First-principles data

BEEF-vdW gives Sn substituting for In in Yb3InC [Pm-3m] (1 in 8) a substitutional energy of -0.80 eV.

DFT (PBEsol) predicts that a Sn dopant on an Al site (Sn_Al) in ordered In0.5Al0.5S [Ima2] (1 out of 8) has a substitutional energy of 2.66 eV.

DFT (r2SCAN) predicts that B substituting for P (3-fold site) in Ba3Cu4P4 [P-3m1] (1 in 12) has a substitutional energy of 4.10 eV.

DFT (r2SCAN) gives Sn substituting for C (site 6 of 6) in GeSiC3 [Cm] (1 in 18) a substitutional energy of 0.55 eV.

AM05 predicts that a Pb dopant on a Cu site (Pb_Cu) in MgCu2GeTe4 [I-42m] (1 out of 10) (remark: doubtful: it includes the strain energy of another functional's geometry) has a substitutional energy of 0.67 eV.

r2SCAN+D3(BJ) gives a Cl dopant on a Se site (Cl_Se) (site 2 of 3) in ordered In0.25Ga0.75Te0.25Se0.75 [P3m1] (1 out of 12) a substitutional energy of 0.73 eV.

r2SCAN+SOC gives a P dopant on a S site (P_S) (site 2 of 3) in orthorhombic Cu3AsS4 (1 out of 16) (remark: doubtful: it includes the strain energy of another functional's geometry) a substitutional energy of 0.91 eV.

r2SCAN+rVV10+SOC predicts that an Ag dopant on a Ti site (Ag_Ti) in ordered Hf0.5Ti0.5B2 [I-4m2] (1 out of 9) (remark: doubtful) has a substitutional energy of 6.84 eV.